First-principles data

DFT (r2SCAN) gives monoclinic SrTiGe₂O₇ in C2 a Fröhlich coupling constant α for holes of 5.09, a stabilisation energy of the hole polaron of 379 meV and a mean longitudinal optical phonon energy of 68 meV. hybrid DFT (HSE06) predicts that the (1 1 2̄) monoclinic Ca₂TeO₅ surface in C2/c (terminated by O over 2 O, from the bulk band edges) has a surface ionization energy of 7.75 eV. DFT (r2SCAN) predicts that hexagonal LaTiSn₃ in P6₃/mmc has a principal EFG component Vzz at the La site of -0.61 ×10²¹ V/m², a (Vxx − Vyy)/Vzz at the La site of 0.00, an absolute value of eQV_zz/h at the lanthanum nucleus of 3.05 MHz, a highest nuclear quadrupole resonance frequency of lanthanum of 0.654 MHz, a principal EFG component Vzz at the Ti site of -3.66 ×10²¹ V/m² and a (Vxx − Vyy)/Vzz at the Ti site of 0.00. DFT (r2SCAN) predicts that the (100) surface of orthorhombic BeSiN2 in Pna21 (ending in BeSiN2 over BeSiN2, from the bulk band edges) has a surface ionization energy of 6.86 eV. DFT (r2SCAN) predicts that hexagonal MgPtAl in P6̄2m has a mean net atomic charge of Mg from Bader analysis of 1.62 e, a mean net atomic charge of Pt from Bader analysis of -3.43 e and a mean net atomic charge of Al from Bader analysis of 1.81 e. DFT (r2SCAN) gives a-Ni-N-Si (31 at.% N and 14 at.% Si, balance Ni) (remark: a learned potential made the glass) a mass per unit volume of 6.42 g/cm3. r2SCAN+rVV10 with HSE06 band edges predicts that a SrF₂(110) (Fm3̄m)/VFeSb(110) (F4̄3m) stack has a ΔEv (SrF₂ relative to VFeSb) of -5.75 eV and a ΔEc (SrF₂ relative to VFeSb) of 1.88 eV. PET-OMat-S (machine-learned potential) predicts that InGaAsP in P-4m2 (-1.5% uniaxial strain along [001]) (remark: without LO-TO splitting) has a maximum zone-center phonon frequency (no LO-TO splitting) of 326 cm^-1. DFT (r2SCAN) gives tetragonal Ba₃SrTi₄O₁₂ in I4mm a percentage lattice strain Δa/a at 1% volume dilatation of 0.13 and a Δc/c (%) per 1% ΔV/V of 0.75. r2SCAN with HSE06 band edges predicts that C on O's site in cristobalite-type BPO4 in I-4 has a (-/2-) double acceptor level above the valence band of 7.34 eV and a (-/2-) double acceptor level below the conduction band of 2.17 eV. DFT (r2SCAN) gives tetragonal RhPd₂Pt in P4/mmm a shortest Rh–Pd distance of 2.73 Å and a nearest-neighbour spacing d(Pt–Pt) of 2.74 Å. DFT (r2SCAN) gives monoclinic PdCu₄Au in P2₁/m an unscreened free-carrier plasma energy ħω_p of 6.65 eV, a lowest bare plasma energy over all polarisations of 6.30 eV, a plasmonic quality factor −ε1/ε2 at 633 nm of 0.88, a solar-weighted absorptance of an optically thick sample of 27 %, a T_vis of a 10 nm film of 32 % and a width of the hyperbolic frequency range of 0.00 eV. r2SCAN+SOC predicts that electron carriers in monoclinic Nb₂PdS₅ in C2/m (remark: The undoped crystal's own electrons and holes change the coefficient by 10 μV/K or more up to 10²⁰ per cm³ at 300 K, up to 10²¹ at 600 K and up to 10²¹ at 900 K, and the second set's often at heavier doping and lower temperature too. Those values, of which some even have their sign reversed, hang on the overlap, and on giving electrons and holes the same relaxation time. r2SCAN can close a real gap. HSE06 gives these bands no gap) has a Seebeck coefficient α for a doping density of 1e+18/cm³ at 300 K of 9 uV/K, a Seebeck coefficient α for a doping density of 1e+19/cm³ at 300 K of 8 uV/K, a Seebeck coefficient α for a doping density of 1e+20/cm³ at 300 K of 5 uV/K and a Seebeck coefficient α for a doping density of 1e+21/cm³ at 300 K of -27 uV/K. DFT (r2SCAN) predicts that monoclinic Rb₂Li₂ZrS₄ in C2/m has a mean net atomic charge of Rb from Bader analysis of 0.81 e, a mean net atomic charge of Li from Bader analysis of 0.87 e, a mean net atomic charge of Zr from Bader analysis of 2.23 e and a mean net atomic charge of S from Bader analysis of -1.40 e. r2SCAN+SOC predicts that hexagonal Ti₂Al in P6₃/mmc has a DOS within ~0.2 eV of EF of 1.026 states/eV per atom. r2SCAN+rVV10 with HSE06 band edges predicts that R-3m NaErS2(0001) on P-3m1 CaMg2Bi2(0001) (remark: 4f levels left out) has a ΔEv (NaErS₂ relative to CaMg₂Bi₂) of -2.83 eV.